First-principles data

HSE06 predicts that ZrNi2Ge2 (space group P4/nmm, #129) has a theoretical band gap of 0.00 eV.

r2SCAN predicts that Sc2Mg3In (space group Fmmm, #69) has an elastic constant (C11) of 102 GPa, an elastic constant (C12) of 24.7 GPa, an elastic constant (C13) of 25.4 GPa, an elastic constant (C22) of 112 GPa, an elastic constant (C23) of 28.1 GPa and an elastic constant (C33) of 116 GPa.

HSE06 predicts that a disordered solid solution of InGaSe (50% In) (space group R3m, #160) has a gaps to the conduction edge at other points (zone-boundary point k = (0.5, 0, 0.5)) of 1.86 eV.

r2SCAN gives SrPt3Si2 (space group P6/mmm, #191) a nearest neighbours (Pt–Si) of 2.49 Å and a nearest neighbours (Sr–Si) of 3.30 Å.

r2SCAN+rVV10 predicts that Sc3SiS2 (space group C2/m, #12) has an energy of formation of -1.72 eV per atom.

r2SCAN predicts that La2PdGa12 (space group P4/nbm, #125) has a reflectance (450 nm) of 60 %, a reflectance (550 nm) of 58 %, a reflectance (633 nm) of 57 % and a reflectance (650 nm) of 57 %.

HSE06 gives α-beryllium sulphate an electronic permittivity of 2.31, a refractive index of 1.52, a birefringence of 0.007, a reflectance below the gap of 0.042 and an electronic polarisability of 5.06 Å³ per formula unit.

r2SCAN+rVV10 predicts that TaHS (space group P-3m1, #164) has a states at the Fermi level per eV per atom of its element (Ta 5d) of 0.34, a states at the Fermi level per eV per atom of its element (H 1s) of 0.00 and a states at the Fermi level per eV per atom of its element (S 3p) of 0.025.